{"formula": "rhombohedral CuAlP2Se6", "sg": "R3", "case": "substitutional Cl impurity at the Se site (Cl_Se), at (0.01, 0.35, 0.15) on the 9b Wyckoff position", "xc": "DFT-HSE06", "remark": "further charges may be stable", "(+/-) charge transition level above the VBM [eV]": 0.97, "(+/-) charge transition level below the CBM [eV]": 1.29}
{"formula": "monoclinic EuBiO2(NO3)", "sg": "Cm", "xc": "DFT-r2SCAN", "net magnetization [μ_B/atom]": 0.88}
{"formula": "CuMoO4-III", "xc": "r2SCAN+U", "r2SCAN+U BTE phonon MFP at 50% thermal conductivity accumulation at 300 K [nm]": 23.1, "relative weight of four-phonon processes in the scattering of heat-conducting phonons at 300 K (r2SCAN+U Boltzmann transport) [%]": 15.1}
{"formula": "rhombohedral ordered Cs0.25Rb0.75HgBr3", "sg": "R32", "xc": "r2SCAN+rVV10", "ΔE_f [eV atom⁻¹]": -1.02}
{"formula": "(10-14) rhombohedral SiAsTe3 surface", "sg": "R-3", "case": "Te termination above AsTe and Si", "xc": "r2SCAN+rVV10", "specific surface energy [J/m²]": 0.33}
{"formula": "Ir3Si(001) on top of hexagonal CdSe(11-20)", "xc": "r2SCAN+rVV10", "shortest interfacial contact distance [Å]": 2.51, "interfacial dipole [eV]": 1.05}
{"formula": "monoclinic FrTiI3", "sg": "C2/m", "xc": "DFT-HSE06", "size of the largest magnetic moment inside any titanium atomic sphere [Bohr magnetons]": 1.72}
{"formula": "Pt3Si", "sg": "I4/mcm", "xc": "DFT-r2SCAN", "mean atomic volume [Å³/atom]": 14.7}
{"formula": "Rb2PbI2F2", "sg": "I4/mmm", "xc": "r2SCAN shifted to the HSE06 gap + spin-orbit coupling", "direct absorption onset at α = 1 μm⁻¹ [eV]": 2.99, "calculated absorption edge offset above E_g [eV]": 0.00, "direct absorption onset at α = 10 μm⁻¹ [eV]": 3.61, "direct absorption coefficient at 589 nm [per μm]": 0.00, "ideal solar cell efficiency for a 0.5 μm thick absorber with direct absorption only [%]": 4.7}
{"formula": "orthorhombic Cs2PdAs2", "sg": "Cmcm", "xc": "r2SCAN+rVV10", "G-modulus [GPa]": 10.4, "modulus of elasticity [GPa]": 27.2, "Poisson's ratio": 0.30, "density ρ [g/cc]": 5.23, "bulk modulus of elasticity [GPa]": 22.5, "universal anisotropy index A^U": 0.93}
{"formula": "cubic PaC", "sg": "Fm-3m", "case": "spin-unpolarized", "xc": "DFT-r2SCAN", "mean atomic volume [Å³/atom]": 16.4}
{"formula": "SrPd4Ag", "sg": "F-43m", "xc": "HISS", "incompressibility [GPa]": 97}
{"formula": "orthorhombic WO3", "sg": "Pnma", "xc": "r2SCAN+rVV10", "density ρ [g/cc]": 7.86, "decomposition energy ΔE_d (compound minus competing phases) [meV/atom]": 72, "cohesive energy E_c [eV atom⁻¹]": 6.50, "measured": "WO3 (P21/c): density 7.16 g/cm³, cohesive energy 2439.8 kJ/mol (atomisation enthalpy at 298 K)"}
{"formula": "trigonal LiCaFeN2", "sg": "P3m1", "xc": "DFT-r2SCAN", "net magnetization [μ_B/atom]": 0.00}
{"formula": "monoclinic Al3TcO6", "sg": "P2/c", "xc": "DFT-r2SCAN", "maximum local magnetic moment [Bohr magnetons]": 0.60, "saturation magnetisation μ_0M_s [T]": 0.00, "ferromagnetic stabilization energy relative to the lowest competing magnetic order [meV per magnetic atom]": -7.5}
{"formula": "orthorhombic Sc3SeS2", "sg": "Immm", "xc": "DFT-r2SCAN", "width of the transparency window above the lowest plasmon [eV]": 0.69, "energy width of the hyperbolic regime [eV]": 0.00, "chroma in the L*a*b* color space": 48, "lightness L*": 80, "a* value": -2, "CIELAB b*": 48}